| compound | space group | method | total magnetic moment per atom [μB per atom] |
|---|---|---|---|
| MgBeO2 | P63mc | r2SCAN | 0.00 |
| Sc3MgN | Pm | r2SCAN | 0.03 |
| USn2Se4 | Pbam | r2SCAN+rVV10 | 0.29 |
| Ba2TiSiP4 | Cmc21 | r2SCAN | 0.00 |
| BaScSb | I4/mmm | r2SCAN+rVV10 | 0.30 |
| FeMn2CoAl2 | I4/mmm | HSE06 | 2.05 |
| Rb2TaNiS4 | Fddd | r2SCAN+rVV10 | 0.12 |
| MnAlTeO6 | C2/c | r2SCAN+U | 0.44 |
| Na2B3C3 | P63/mcm | r2SCAN | 0.00 |
| Y2Si3O3N4 | P-421m | r2SCAN | 0.00 |
| CaYNi10 | Pmmm | r2SCAN | 0.37 |
| NaRh2O4 | Pnma | r2SCAN | 0.14 |